r2SCAN gives Zr2Ni2SnSb (I-42d) a colour parameter L* of 73, a CIELAB a* of 1, a CIELAB b* (+ yellow, − blue) of -1 and a chroma (C*ab) of 1.